Q: What does r2SCAN give for ZrLaN₂ (R3̄m)?
A: The unit cell volume (hexagonal axes, 12 atoms) is 175.4 Å³ and the volume per atom is 14.62 Å³.

Q: What does MS2 give for Zr₃Si₅C₈ (P4̄)?
A: The unit cell volume is 197.8 Å³ and the number of formula units Z is 1.

Task: estimate the r2SCAN result for Tb₃Sm₅N₈ (R3̄m).
Answer: unit cell volume (hexagonal axes, Z = 3) 753.1 Å³ and volume per atom 15.69 Å³

Task: estimate the r2SCAN+rVV10 result for GaNi (P2₁3).
Answer: unit cell volume 96.80 Å³ and number of formula units Z 4

Q: What does PBE+D3(BJ) give for AuAgMg2 (Fm-3m)?
A: The unit cell volume is 275.2 Å³ and the number of formula units Z is 4.

Q: What does PET-OMat-S (machine-learned potential) give for fluorite-type cobalt disilicide (Fm3̄m)?
A: The unit cell volume (12 atoms) is 153.7 Å³ and the volume per atom is 12.81 Å³.

Q: What does HSE06 give for WTmB₄ (Pbam)?
A: The unit cell volume is 247.0 Å³ and the number of atoms in the cell is 24.

Q: What does PET-MAD-S 1.6+D3(BJ) (machine-learned potential) give for Zn₄MgSSe₄ (Imm2)?
A: The unit cell volume is 446.9 Å³ and the number of formula units Z is 2.

Task: estimate the PBEsol+U result for SrCeO3 (P3m1).
Answer: unit cell volume 75.33 Å³ and number of formula units Z 1

Q: What does PBEsol give for Cu₄TiLi (F4̄3m)?
A: The unit cell volume is 308.5 Å³ and the number of formula units Z is 4.

Q: What does PBE give for B1 hafnium carbide?
A: The unit cell volume is 100.6 Å³, the number of formula units Z is 4 and the volume per atom is 12.58 Å³.

Q: What does MACE-MPA-0 (machine-learned potential) give for tetragonal perovskite lead titanate?
A: The unit cell volume is 72.17 Å³ and the number of atoms in the cell is 5.

Q: What does PET-OMAD-S+D3(BJ) (machine-learned potential) give for ZrTiN2O (Cc)?
A: The unit cell volume (20 atoms) is 221.6 Å³.

Task: estimate the HSE06 result for Ni₂CaSrSi₂ (P4mm).
Answer: unit cell volume 119.8 Å³ and number of formula units Z 1

Task: estimate the r2SCAN result for Eu3ZnN (Pm-3m).
Answer: unit cell volume (Z = 1) 125.5 Å³ and volume per atom 25.11 Å³

Q: What does r2SCAN give for GeSb4Se4 (P-3m1)?
A: The unit cell volume is 258.8 Å³, the number of atoms in the cell is 9 and the volume per atom is 28.75 Å³.

Q: What does LDA give for ordered CdS₀.₄Se₀.₂Te₀.₄ (R3m)?
A: The unit cell volume (hexagonal axes, 30 atoms) is 855.5 Å³ and the volume per atom is 28.52 Å³.

Q: What does SevenNet-0 (machine-learned potential) give for BiAlAg₂O₄ (P2/m)?
A: The unit cell volume is 117.3 Å³ and the number of atoms in the cell is 8.

Task: estimate the SOGGA result for MoLaN₂ (P4/mmm).
Answer: unit cell volume (Z = 1) 55.25 Å³ and volume per atom 13.81 Å³

Task: estimate the r2SCAN result for Sr5Al5Sn (P-6m2).
Answer: unit cell volume 317.9 Å³, number of atoms in the cell 11 and volume per atom 28.90 Å³

Task: estimate the PBE result for Ag₂HN (R3m).
Answer: unit cell volume (hexagonal axes) 165.6 Å³ and number of formula units Z 3

Task: estimate the r2SCAN result for TmNaGe (Pnma).
Answer: unit cell volume 306.4 Å³, number of formula units Z 4 and volume per atom 25.53 Å³

Q: What does r2SCAN+SOC give for Ti₃Zr₃Ge₂P (P6̄2m)?
A: The unit cell volume (9 atoms) is 157.7 Å³.

Task: estimate the PBEsol result for ZrTi2N3 (I4/mmm).
Answer: unit cell volume (Z = 2) 123.2 Å³ and volume per atom 10.27 Å³

Task: estimate the r2SCAN+rVV10 result for Cu2NiWS5 (P-421m).
Answer: unit cell volume 1437 Å³ and number of atoms in the cell 72

Task: estimate the r2SCAN+rVV10 result for Ga₅CuSe₈ (C2).
Answer: unit cell volume 652.7 Å³ and number of formula units Z 2

Q: What does PET-OMat-S (machine-learned potential) give for PtAgSr₆ (R3̄)?
A: The unit cell volume (hexagonal axes, Z = 3) is 1083 Å³.

Q: What does r2SCAN+rVV10 give for Ti₃K₃I₁₄ (P1̄)?
A: The unit cell volume (Z = 1) is 791.4 Å³.

Q: What does PBEsol give for VTaS₅ (I4mm)?
A: The unit cell volume is 432.9 Å³, the number of atoms in the cell is 14 and the volume per atom is 30.92 Å³.

Task: estimate the LAK result for CrB-type vanadium monoboride.
Answer: unit cell volume 73.48 Å³ and number of formula units Z 4

Q: What does SevenNet-0 (machine-learned potential) give for Ta₂LiNaO₆ (Amm2)?
A: The unit cell volume is 252.7 Å³ and the number of formula units Z is 2.

Q: What does r2SCAN+D3(BJ) give for mercurous bromide (Fm3̄m) (remark: doubtful)?
A: The unit cell volume is 229.4 Å³, the number of atoms in the cell is 8 and the volume per atom is 28.67 Å³.